compound; space group; system; method; remark; result
orthorhombic SiS2; Ibam; (110) surface, ending in S over S and 2 Si, from the bulk band edges; r2SCAN+rVV10; -; CBM depth below vacuum 3.32 eV
Pa2NiC2; I4/mmm; -; r²SCAN; -; "mean Bader effective charge QB of Pa 1.93 e; mean Bader effective charge QB of Ni -0.40 e; mean Bader effective charge QB of C -1.73 e"
monoclinic Ti3Pd4In2; C2/m, No. 12; -; r²SCAN; -; elastic constant C46 -27.5 GPa
monoclinic Ag3P11; Cm, No. 8; -; r²SCAN; signs depend on the cell's orientation; "piezoelectric stress coefficient e11 0.01 C/m2; piezoelectric stress coefficient e12 0.02 C/m2; piezoelectric stress coefficient e13 0.01 C/m2; piezoelectric stress coefficient e15 -0.11 C/m2; piezoelectric stress coefficient e24 0.08 C/m2; piezoelectric stress coefficient e26 0.02 C/m2"